{"compound": "wurtzite GaN", "space_group": "P63mc", "system": "B on Ga's site next to C on N's site", "method": "HSE06", "binding energy (positive if they attract) (B_Ga(0) + C_N(0) → B_Ga–C_N(0)) [eV]": 0.46}
{"compound": "h-boron nitride", "system": "Be–vacancy complex (Be_B–V_B)", "method": "HSE06", "remark": "Be_B–v_B can rearrange into a lower defect; v_B can rearrange into a lower defect", "binding energy (positive if they attract) (Fermi level at mid-gap) [eV]": 0.02}
{"compound": "HfZrO₄ (HZO)", "space_group": "#7", "system": "Ga–Y complex (Ga_Hf–Y_Hf), alloy in an ordered configuration", "method": "PBE0", "remark": "some electrons of Ga_Hf–Y_Hf(-4) may be the host's own; the host may rearrange around Ga_Hf–Y_Hf(-4); some electrons of Ga_Hf(-3) may be the host's own; the host may rearrange around Ga_Hf(-3)", "binding energy (positive if they attract) (Ga_Hf(-3) + Y_Hf(-1) → Ga_Hf–Y_Hf(-4)) [eV]": -0.40}
{"compound": "ZB gallium arsenide", "system": "Mg–Te complex (Mg_Ga–Te_As)", "method": "HSE06", "binding energy (positive if they attract) (Mg_Ga(-1) + Te_As(+1) → Mg_Ga–Te_As(0)) [eV]": 0.46}
{"compound": "monoclinic hafnium oxide", "space_group": "#14", "system": "vacancy–Li complex (V_Hf–Liᵢ)", "method": "r2SCAN", "remark": "the host may rearrange around v_Hf(-2)", "binding energy (positive if they attract) (v_Hf(-2) + Li_i(+1) → v_Hf–Li_i(-1)) [eV]": 3.16}
{"compound": "hexagonal lanthanum oxide", "system": "N–Zr complex (N_O–Zr_La)", "method": "PBE0", "binding energy (positive if they attract) (N_O(-1) + Zr_La(+1) → N_O–Zr_La(0)) [eV]": 0.54, "binding energy (positive if they attract) (N_O(-1) + Zr_La(-1) → N_O–Zr_La(-2)) [eV]": 0.28}
{"compound": "α-alumina", "system": "C–Ca complex (C_Al–Ca_Al)", "method": "r2SCAN", "remark": "the host may rearrange around C_Al–Ca_Al(+2)", "binding energy (positive if they attract) (C_Al(+1) + Ca_Al(+1) → C_Al–Ca_Al(+2)) [eV]": 1.03}
{"compound": "alpha-quartz germanium dioxide", "space_group": "#152", "system": "Y–vacancy complex (Y_Ge–V_O)", "method": "HSE06", "remark": "a lower state of Y_Ge–v_O(+2) may be missing; Y_Ge can rearrange into a lower defect; the host may rearrange around Y_Ge(+2); a lower state of Y_Ge(+2) may be missing", "binding energy (positive if they attract) (Fermi level at the host's own trapped hole's level) [eV]": 0.26}
{"compound": "β-Ga2O3", "space_group": "C2/m", "system": "F on O's site next to Ge on Ga's site", "method": "HSE06", "binding energy (positive if they attract) (F_O(+1) + Ge_Ga(+1) → F_O–Ge_Ga(+2)) [eV]": -0.86, "binding energy (positive if they attract) (F_O(+1) + Ge_Ga(+1) + 2 e⁻ → F_O–Ge_Ga(0)) [eV]": 0.14}
{"compound": "diamond cubic silicon", "space_group": "#227", "system": "Au–C complex (Au_Si–C_Si)", "method": "HSE06", "binding energy (positive if they attract) (Fermi level at the valence band's top) [eV]": 0.51, "binding energy (positive if they attract) (Fermi level at mid-gap) [eV]": 0.44, "binding energy (positive if they attract) (Fermi level at the conduction band's bottom) [eV]": 0.52, "binding energy (positive if they attract) (between neutral defects) [eV]": 0.44}
{"compound": "monoclinic zirconia", "system": "Ge–F complex (Ge_Zr–Fᵢ)", "method": "r2SCAN", "remark": "Ge_Zr–F_i can rearrange into a lower defect; F_i can rearrange into a lower defect", "binding energy (positive if they attract) (Ge_Zr(0) + F_i(-1) → Ge_Zr–F_i(-1)) [eV]": 0.26, "binding energy (positive if they attract) (Ge_Zr(-2) + F_i(-1) → Ge_Zr–F_i(-3)) [eV]": -0.04}
{"compound": "zincite (zinc oxide)", "system": "N–Zn complex (N_O–Znᵢ)", "method": "PBE0", "binding energy (positive if they attract) (N_O(0) + Zn_i(+2) → N_O–Zn_i(+2)) [eV]": 0.33, "binding energy (positive if they attract) (N_O(-1) + Zn_i(+2) → N_O–Zn_i(+1)) [eV]": 1.61}